compound; symmetry; case; functional; remark; result
ordered MgTe0.5Se0.5; No. 123; (1,1) superlattice; DFT-PBEsol; -; compression modulus 57 GPa
Sr2MnCmO6; No. 14; -; r2SCAN+U; -; "Vzz(Sr) -3.87 ×10²¹ V/m²; EFG asymmetry (Sr) 0.45; unsigned quadrupole coupling constant (QCC) of Sr 28.6 MHz; position of the highest-frequency peak in the strontium NQR spectrum 4.68 MHz; Vzz(Mn) 0.44 ×10²¹ V/m²; EFG asymmetry (Mn) 0.48"
α-PbO; No. 129; vanadium substituting for lead; r2SCAN+rVV10 with HSE06 band edges; further charges may be stable; "zero-phonon line for electron capture in charge state +2 1.07 eV; lattice reorganization energy λ (e⁻ capture, initial q = +2) 0.71 eV; mean phonon energy Eph for capture of an electron by the +2 charge state 52 meV; lower-bound Huang-Rhys factor for capture of an electron by the defect with charge +2 13.8; classical barrier for nonradiative electron capture in the +2 charge state 0.04 eV"
KRe4O8F13; No. 5; -; r2SCAN+rVV10; -; "Vzz(K) -0.48 ×10²¹ V/m²; EFG asymmetry (K) 0.76; unsigned quadrupole coupling constant (QCC) of K 0.694 MHz; position of the highest-frequency peak in the potassium NQR spectrum 0.379 MHz"
BaSr2CaPt; No. 123; -; DFT (r2SCAN); -; "EFG asymmetry (Ca) 0.00; unsigned quadrupole coupling constant (QCC) of Ca 4.35 MHz; position of the highest-frequency peak in the calcium NQR spectrum 0.933 MHz"
MgDyAlPb2; P3m1; -; PET-OMat-S (machine-learned potential); -; average volume per atom 28 Å³/atom
1:2 ordered perovskite Ba3MgNb2O9; -; -; r2SCAN shifted to the HSE06 gap; -; "energy at which direct absorption first reaches 1 per micrometre 4.64 eV; computed blueshift of the absorption onset from the bandgap 0.37 eV; energy at which direct absorption first reaches 10 per micrometre 4.92 eV; direct-transition absorption coefficient α(589 nm) 0.00 per μm; ideal solar cell efficiency for a 0.5 μm thick absorber with direct absorption only 0.0 %"
Th2Co2Au; Cmmm; -; DFT (r2SCAN); -; "Co–Au nearest-neighbor distance 2.64 angstrom; Th–Co nearest-neighbor distance 2.73 angstrom"
cubic LaAlO3(110) grown on orthorhombic CaSnO3(010); -; -; r2SCAN+rVV10; -; "W_sep 2.01 J m-2; smallest cross-interface atomic separation 1.88 angstrom; interface dipole (ID) 0.04 eV"
Sr6Ag5; No. 71; -; DFT (r2SCAN); -; Sr–Ag nearest-neighbor distance 3.35 angstrom
CaMgAl; Imma; (011) surface; DFT (r2SCAN); -; surface energy 0.8 J m-2
Sr2CuZn2Sb3; No. 194; -; hybrid DFT (HSE06); -; computed Eg 0.1 eV